Computed values

compound, symmetry, functional, result
Ag5Sr, "P6/mmm, #191", DFT (r2SCAN), maximum zone-center phonon frequency without the nonanalytic correction 183 cm^-1; frequency of the lowest-lying optical mode 49 cm^-1; frequency of Sr vibrating in phase with its periodic images 87 cm^-1
CsO4RbSe, "P-3m1, #164", DFT (r2SCAN), maximum zone-center phonon frequency without the nonanalytic correction 897 cm^-1; position of the strongest IR band 845 cm^-1; IR intensity ratio I_max/ΣI 49 %; IR intensity of the strongest mode 1019 km/mol per formula unit; summed intensity of all IR-active modes per unit volume 13.38 km/mol per Å³
TlSn2F7, P312, r2SCAN+rVV10, maximum zone-center phonon frequency without the nonanalytic correction 562 cm^-1; wavenumber of the most intense Raman band in the 120–400 cm⁻¹ region 196 cm^-1; dS/dΩ of the strongest Raman line within 120–400 cm⁻¹ 310.9 10⁻⁹ per cm and steradian; differential Raman cross-section per unit volume summed over all non-LO lines between 120 and 400 cm⁻¹ 566.5 10⁻⁹ per cm and steradian; Raman area ratio A_peak/A_total (strongest peak within 120–400 cm⁻¹ over full spectrum) 26 %
BeK2Sb2Sn, "R3m, #160", DFT (r2SCAN), maximum zone-center phonon frequency without the nonanalytic correction 462 cm^-1; position of the strongest IR band 462 cm^-1; IR intensity ratio I_max/ΣI 70 %; IR intensity of the strongest mode 754 km/mol per formula unit; summed intensity of all IR-active modes per unit volume 5.59 km/mol per Å³
Be2LuRh3, "P6/mmm, #191", DFT (r2SCAN), maximum zone-center phonon frequency without the nonanalytic correction 629 cm^-1; frequency of the lowest-lying optical mode -37 cm^-1
Li2NiRu3Si2, "P-4m2, #115", DFT (r2SCAN), maximum zone-center phonon frequency without the nonanalytic correction 541 cm^-1; frequency of the lowest-lying optical mode 122 cm^-1; root-mean-square vibrational frequency 322 cm^-1
BaCdLi7, "P4/mmm, #123", r2SCAN+rVV10, maximum zone-center phonon frequency without the nonanalytic correction 356 cm^-1; frequency of the lowest-lying optical mode 23 cm^-1; frequency of Ba vibrating in phase with its periodic images 55 cm^-1
orthorhombic perovskite NbO3Rb, -, DFT (r2SCAN), maximum zone-center phonon frequency without the nonanalytic correction 641 cm^-1; wavenumber of the most intense Raman band in the 120–400 cm⁻¹ region 347 cm^-1; dS/dΩ of the strongest Raman line within 120–400 cm⁻¹ 489.0 10⁻⁹ per cm and steradian; differential Raman cross-section per unit volume summed over all non-LO lines between 120 and 400 cm⁻¹ 1270.9 10⁻⁹ per cm and steradian; Raman area ratio A_peak/A_total (strongest peak within 120–400 cm⁻¹ over full spectrum) 16 %